{"formula": "Al2GaN2As", "sg": "P3m1, #156", "xc": "PBE+D3(BJ)", "volume of the conventional unit cell [Å³]": 82.44, "number of atoms in the cell": 6}
{"formula": "In3GaTe10", "sg": "Cm, #8", "xc": "r2SCAN+D3(BJ)", "unit-cell volume [Å³]": 965.1, "number of formula units Z": 2, "volume per atom [Å³]": 34.47}
{"formula": "SbKrF7", "sg": "P21/c, #14", "xc": "r2SCAN+rVV10", "volume of the conventional unit cell (Z = 4) [Å³]": 560.5}
{"formula": "HfTi4N5", "sg": "I4/mmm, #139", "xc": "r2SCAN", "unit cell volume (20 atoms) [Å³]": 199.9, "volume per atom [Å³]": 9.996}
{"formula": "GaAlTe3", "sg": "Cc", "xc": "r2SCAN", "unit cell volume (Z = 4) [Å³]": 646.0}
{"formula": "rock-salt niobium carbide", "xc": "PBEsol", "volume of the unit cell [Å³]": 88.16, "number of atoms in the cell": 8, "volume per atom [Å³]": 11.02}
{"formula": "ReGa2Ge", "sg": "P42/mnm, #136", "xc": "r2SCAN", "cell volume V [Å³]": 293.4, "number of formula units Z": 4}
{"formula": "SrCeGe2O7", "sg": "C2, #5", "xc": "r2SCAN", "unit cell volume [Å³]": 333.7, "number of atoms in the cell": 22}